Simulation summary

formula  space group  theory  result
GaNbSe2Te2  P-6m2  rev-vdW-DF2  cell volume (Z = 1) 143.6 Å³
HfSi4C5  I-4  MACE-MPA-0 (machine-learned potential)  cell volume (Z = 2) 232.1 Å³
Mg2SnSiO6  Cc, No. 9  GGA-PBEsol  cell volume 460.2 Å³; number of atoms in the cell 40
RbSiF5  Pnma, No. 62  PBE0  cell volume (Z = 4) 438.5 Å³
AgFeZn2F7  Imma, No. 74  PBE+U  cell volume 577.3 Å³; number of atoms in the cell 44; volume per atom 13.12 Å³
rutile titanium(IV) oxide  -  PET-OMat-S (machine-learned potential)  cell volume 64.21 Å³; number of atoms in the cell 6
ScGaBi2O6  R3  MACE-MPA-0 (machine-learned potential)  cell volume (hexagonal axes) 404.3 Å³; number of formula units Z 3
rock salt cadmium(II) telluride  -  MACE-MPA-0 (machine-learned potential)  cell volume (Z = 4) 231.9 Å³; volume per atom 28.99 Å³